Calculated properties

rhombohedral Ba₂BiSbO₆, -2% biaxial strain in the (0001) plane by DFT-HSE06 → theoretical minimum direct energy gap 3.998 eV
layered lithium niobite by rSCAN → theoretical minimum direct energy gap 1.824 eV
ordered Cd₀.₅Hg₀.₅S (#26), on the lattice of MgHgS2 by DFT-HSE06 → theoretical minimum direct energy gap 1.400 eV
lanthanum yttrium oxide (LaYO₃) (#74) by B1WC → theoretical minimum direct energy gap 5.085 eV